First-principles data

According to r2SCAN+rVV10, a MgO(100) (Fm-3m)/Cs2HgO2(001) (I4/mmm) junction has a work of separation of 0.221 J/m², a shortest distance across of 2.38 Å and an interface dipole of 2.30 eV.

At the vdW-DF-cx level, NaLiBF5 (space group C2/c) (remark: doubtful: the cell and its end members may not have kept one structure) shows an energy of mixing from Li2BF5 and Na2BF5 in the I41/amd structure of -4.245 meV/atom.